First-principles data

Calculations on F₅GdPb (space group C2/c) with r2SCAN yield a me* (DOS) of 0.93 m₀, a Nc at room temperature of 2.2e+19 cm⁻³, an energy distance to the next-lowest conduction band with the same spin orientation of 0.13 eV, an energy separation to the opposite-spin conduction band minimum of 0.06 eV, a mh* of 5.7 m₀ and an effective hole mass for density of states calculations of 6.4 m₀.

Calculations on the Hᵢ-Al_Mg associate in magnesia (MgO) with HSE06 (remark: shallow levels aren't counted) yield a max. stable charge state of 2 e and a most negative thermodynamically stable charge state of 0 e.